DFT results

Ba2NiReO6 [Fm-3m, cubic]
functional: r²SCAN+U
O 2p electron count per atom (filled states): 5.0
band center ε_2p − EF of occupied O states: -4.56 eV

Ca2Mg3Zn [P63/mmc, hexagonal]
functional: DFT (r2SCAN)
density of states at the Fermi level: 0.56 per eV per atom

Lu3Be2Si4 [C2/m, monoclinic]
functional: DFT (r2SCAN)
first-neighbor distance r(Be–Si): 2.15 angstrom
first-neighbor distance r(Lu–Si): 2.89 angstrom

MgBeS2 [I-42d, tetragonal]
functional: DFT (r2SCAN)
bulk modulus B0: 76 GPa